Crystal & Symmetry & Method & Result \\
\hline
lithium neptunium oxide (Li4NpO5) & I4/m, no. 87 & r2SCAN+U & incompressibility 91 GPa \\
V2GeC MAX phase & - & r2SCAN & average net Bader charge per V atom 1.28 e; average net Bader charge per Ge atom -0.79 e; average net Bader charge per C atom -1.78 e \\